First-principles data

Calculations on holes in TiLaNaO<sub>4</sub> (P4/nmm, tetragonal) with r²SCAN+SOC (remark: The holes are so heavy that they may hop rather than move in bands, which the calculation assumes) yield a S at carrier concentration 1e+18 cm⁻³ and T = 300 K of 800 μV K⁻¹, a S at carrier concentration 1e+19 cm⁻³ and T = 300 K of 602 μV K⁻¹, a S at carrier concentration 1e+20 cm⁻³ and T = 300 K of 404 μV K⁻¹ and a S at carrier concentration 1e+21 cm⁻³ and T = 300 K of 205 μV K⁻¹.